Simulation summary

r²SCAN+U gives KMnVF$_{6}$ (Imma, #74) a largest atom-resolved magnetic moment of 4.21 μB, a magnetization of 0.00 T and a magnetic energy difference ΔE = E$_{other}$ − E$_{FM}$ (lowest-energy other order) of -5 meV per magnetic atom.
r²SCAN+U predicts that ReTiRa2O6 (C2, No. 5) has a largest atom-resolved magnetic moment of 1.18 μB, a magnetization of 0.00 T and a magnetic energy difference ΔE = E$_{other}$ − E$_{FM}$ (lowest-energy other order) of -406 meV per magnetic atom.